DFT-r2SCAN predicts that Sc4Hf3Zr (space group C2/m) has an electrons outside the atoms per formula unit of 0.15. r²SCAN+U+rVV10 predicts that TlScVCl6 (space group P-31c) has a hole mass (in the ab plane) of 40 m_e. DFT-r2SCAN gives Ac2AgP2O (space group C2/m) a nearest neighbours (P–P) of 2.24 Å, a nearest neighbours (Ac–O) of 2.50 Å and a nearest neighbours (Ag–P) of 2.50 Å. DFT-PBEsol gives Sb on the Cd site in Na6CdGe2 (space group C2/m) (1 in 4) a density of states within about 0.4 eV of the Fermi level of 0.291 states/eV per atom. r²SCAN with HSE06 band edges gives Yb on the Ge site in Be2Ge2AsP3 (space group C2) (in the growth that favours it most) (remark: further charges may be stable) a formation energy with Fermi level in mid gap of 2.39 eV. DFT-PBEsol predicts that Zn6HgS6Se (space group R3m) has a volume of 20 Å³ per atom. r²SCAN+rVV10 with HSE06 band edges gives the Te self-interstitial in chalcopyrite silver aluminium telluride (remark: further charges may be stable) a transition level above valence band (+2/+1) of 0.06 eV, a transition level below conduction band (+2/+1) of 2.06 eV, a transition level above valence band (+1/0) of 0.34 eV, a transition level below conduction band (+1/0) of 1.78 eV, a transition level above valence band (0/-2) of 1.79 eV and a transition level below conduction band (0/-2) of 0.32 eV. HSE06 + spin-orbit coupling gives the junction between GaP1−xSbx (x = 0.375) and AlxGa1−xP (x = 0.0625), pseudomorphic on In0.125Al0.875P(001) an electron barrier from the first layer into the second of -0.0277 eV, a hole barrier from the first layer into the second of 0.952 eV, a calculated first layer's gap of 1.09 eV and a calculated second layer's gap of 2.01 eV. Boltzmann equation in r²SCAN+rVV10 gives BaAu2SiTe4 (space group I222) (temperature: 300) a mean lattice thermal conductivity in r2SCAN with dispersion forces at 300 K of 0.52 W/(m K), a lattice thermal conductivity in its worst direction at 300 K by the Boltzmann equation in r2SCAN of 0.30 W/(m K), a ratio of the best direction's lattice thermal conductivity to the worst's at 300 K by the Boltzmann equation in r2SCAN of 2.45, a mean width of the phonons, as a share of their frequency, at 300 K by the Boltzmann equation in r2SCAN of 5.61 % and a share of the lattice thermal conductivity that is tunnelling between modes at 300 K by the Boltzmann equation in r2SCAN of 16.09 %. DFT-r2SCAN gives K2FeC4O4 (space group Fddd) a mean Bader basin volume (K) of 21.2 Å³, a mean Bader basin volume (Fe) of 12.2 Å³, a mean Bader basin volume (C) of 13.0 Å³ and a mean Bader basin volume (O) of 19.1 Å³. DFT-r2SCAN gives Co6InO8 (space group Fm-3m) a formation energy of -1.1 eV per atom. HISS+SOC predicts that Ba2Rh4Ga2AsP (space group Amm2) has a volume of 21 Å³ per atom. r²SCAN+rVV10 predicts that RhTeBr (space group Pmmn) has a shear modulus of 23 GPa and a Young's modulus of 57 GPa. r²SCAN+rVV10 gives AuInTe (space group P3m1) a volume of 25 Å³ per atom. DFT-r2SCAN predicts that Pd3Pt4Al (space group I4/mmm) has a hydrostatic bulk modulus of 224 GPa. DFT-r2SCAN predicts that LaYCu2O2S2 (space group P4mm) has a rms displacement along one axis at 298 K (La) of 0.074 Å, a rms displacement along one axis at 298 K (Y) of 0.077 Å, a rms displacement along one axis at 298 K (Cu) of 0.145 Å, a rms displacement along one axis at 298 K (O) of 0.081 Å and a rms displacement along one axis at 298 K (S) of 0.097 Å. r²SCAN shifted to the HSE06 gap gives Ba2Cu3ScO6 (space group P4/mmm) a calculated onset above band gap of 0.94 eV, an onset of direct absorption at 10 per μm of 3.74 eV, a direct absorption at 589 nm of 0.00 per μm and an efficiency of an ideal solar cell 0.5 μm thick by direct absorption of 1.4 %. DFT-r2SCAN gives SrRh4Ga6 (space group P-6m2) a field gradient Vzz (Sr) of -4.35 ×10²¹ V/m², a field gradient's asymmetry (Sr) of 0.00, a quadrupole coupling size (Sr) of 32.1 MHz and a highest NQR line (Sr) of 5.35 MHz. r²SCAN+rVV10 gives Tl2Sn2S3 (space group C2/c) an elastic constant (C11) of 37.6 GPa, an elastic constant (C12) of 13.1 GPa, an elastic constant (C13) of 19.8 GPa, an elastic constant (C22) of 38.2 GPa, an elastic constant (C23) of 14.4 GPa and an elastic constant (C33) of 50.0 GPa. r²SCAN+U predicts that ponomarevite (K4Cu4OCl10) has a shear modulus of 7 GPa and a Young's modulus of 19 GPa. PBEsol + spin-orbit coupling gives Mg2RhAu (space group P4/mmm) a phonon energy below which half of the resistivity at 77 K lies of 8.6 meV. DFT-r2SCAN predicts that the (001) face of CsPt2P2 (space group C2/m) has a surface energy of 0.3 J/m². r²SCAN+rVV10 predicts that Rb2CaSn2S4 (space group C2/m) has a calculated band gap of 1.1 eV. DFT-r2SCAN predicts that PtNi5 (space group P4/mmm) (on the lattice of CoNi5) has a density of states within about 0.2 eV of the Fermi level of 1.227 states/eV per atom, a spin polarisation near the Fermi level of -74.79 % and a largest spin moment on one atom of 0.790 μB.